With PBEsol+DMFT, we obtain for CoMnSrP2 [#119] a coefficient of the T-linear term in the electronic heat capacity of 7.350 mJ/(mol K²).
With DFT-r2SCAN, we obtain for WSc2B6 [#191] a minimum optical phonon frequency ω_min at the Γ point (imaginary modes negative) of 222.7 cm-1, an isotropically averaged linear thermal expansion coefficient (TEC) at 300 K of 5.583 ppm/K, a Grüneisen parameter at 300 K of 1.487, a C_p at 300 K of 139.32 J/(mol K) and an absolute entropy at 298.15 K of 103.86 J/(mol K).
Calculations on RuSrBa2O6 [#87] with PBEsol+DMFT (remark: not the ground state) yield a coefficient of the T-linear term in the electronic heat capacity of 65.45 mJ/(mol K²).
Calculations on Hf2CoSi2 [C2/m] with PBEsol+DMFT yield a coefficient of the T-linear term in the electronic heat capacity of 8.690 mJ/(mol K²).
With PET-OMAD-S (machine-learned potential), we obtain for ordered In0.25Ga0.75S [#6] an isotropically averaged linear thermal expansion coefficient (TEC) at 300 K of -2.533 ppm/K, a Grüneisen parameter at 300 K of -0.066, a C_p at 300 K of 45.48 J/(mol K) and an absolute entropy at 298.15 K of 62.34 J/(mol K).
Calculations on NbZr2GaO8 [#121] with r2SCAN, harmonic, at constant volume yield a harmonic heat capacity C_V at 298 K (r2SCAN) of 222 J/(mol K).
Calculations on W2LuLiO8 [#13] with DFT-r2SCAN yield a molar heat capacity at constant volume at 50 K of 38 J/(mol K), a molar heat capacity at constant volume at 100 K of 95 J/(mol K), a molar heat capacity at constant volume at 200 K of 176 J/(mol K), a molar heat capacity at constant volume at 298 K of 221 J/(mol K), a molar heat capacity at constant volume at 600 K of 272 J/(mol K) and a molar heat capacity at constant volume at 1000 K of 289 J/(mol K).
Calculations on the MoZr2Ge2 (100) surface [#127] (10.2 Å thick layer) with PBEsol+DMFT yield a coefficient of the T-linear term in the electronic heat capacity of 12.875 mJ/(mol K²).
Calculations on MnP-type PdSi [Pnma] with DFT-r2SCAN yield an electronic heat capacity of 0.4 J/(mol K).
With DFT-r2SCAN, we obtain for BiMnMg14 [#38] an energy above the hull (EAH) of 62 meV per atom, a cohesive energy of 1.83 eV/atom, a DOS at the Fermi level of 0.37 per eV per atom, a bare Sommerfeld coefficient of 14.1 mJ/(mol K²), a theoretical density of 2.79 g/cm^3 and a formation energy per atom including spin-orbit coupling of 0.016 eV/atom.
With PBEsol+DMFT, we obtain for Co4Ga3Sn [P4/mmm] a coefficient of the T-linear term in the electronic heat capacity of 15.648 mJ/(mol K²).
Calculations on La3Pd4Ag2 [C2/m] with DFT-r2SCAN yield an energy above the hull (EAH) of 71 meV per atom, a cohesive energy of 4.41 eV/atom, a DOS at the Fermi level of 0.51 per eV per atom, a bare Sommerfeld coefficient of 10.80 mJ/(mol K²) and a theoretical density of 8.58 g/cm^3.
With r2SCAN+U, we obtain for Ca2HfMoO6 [P21/c] an entropy of lattice vibrations at 50 K of 10 J/(mol K), an entropy of lattice vibrations at 100 K of 46 J/(mol K), an entropy of lattice vibrations at 200 K of 130 J/(mol K), an entropy of lattice vibrations at 298 K of 202 J/(mol K), an entropy of lattice vibrations at 600 K of 355 J/(mol K) and an entropy of lattice vibrations at 1000 K of 477 J/(mol K).
Calculations on CuCoLaCa [#5] with PBEsol+DMFT yield a coefficient of the T-linear term in the electronic heat capacity of 9.212 mJ/(mol K²).
Calculations on non-crystalline 46.9SnO2-38.9ZnO-14.3Ga2O3 (mol%) with r2SCAN+rVV10 (remark: a learned potential made the glass) yield a phonon entropy at 300 K of 2.48 k_B per atom and a vibrational zero-point energy of 66.1 meV per atom.
With r2SCAN+U+rVV10, we obtain for MnHg2CsI8 [#2] an energy above the hull (EAH) of 76 meV per atom, a DOS at the Fermi level of 0.55 per eV per atom, a bare Sommerfeld coefficient of 15.5 mJ/(mol K²), a theoretical density of 5.44 g/cm^3 and a formation energy per atom including spin-orbit coupling of -0.620 eV/atom.